- Ag4In4Se3S5 in P1: MACE-MPA-0 (machine-learned potential) volume of the unit cell 428.7 Å³, number of formula units Z 1
- SiO2 (silica) in Cc: DFT-HSE06 cell volume V (Z = 8) 375.8 Å³, volume per atom 15.66 Å³
- hcp Pd in P63/mmc: DFT-PBE unit cell volume 30.84 Å³, number of atoms in the cell 2, volume per atom 15.42 Å³
- ZrHf2SiO8 in P2: DFT-PBE unit cell volume 154.1 Å³, number of atoms in the cell 12, volume per atom 12.84 Å³
- LaBN2 in P21: r2SCAN+rVV10 unit-cell volume (Z = 2) 103.9 Å³
- Hf2GeN4 in P-3m1: TPSS unit cell volume 96.35 Å³, number of formula units Z 1, volume per atom 13.76 Å³
- AsClF4 in Pmmn: rev-vdW-DF2 conventional cell volume (12 atoms) 228.2 Å³
- MgLi2SiTe4 in I-4: DFT-r2SCAN cell volume (Z = 2) 492.8 Å³
- FeCs4Se4 in P42/nmc: r2SCAN+rVV10 cell volume (18 atoms) 708.7 Å³, volume per atom 39.37 Å³
- α-ThSi2-type LaSi2 in I41/amd: TM cell volume V (12 atoms) 252.0 Å³, volume per atom 21.00 Å³
- BiI (bismuth monoiodide) in P63/mmc: DFT (LDA) unit cell volume (Z = 2) 176.2 Å³
- RbIO3 in R3m: r2SCAN+D4 volume of the conventional unit cell (hexagonal axes, Z = 3) 276.0 Å³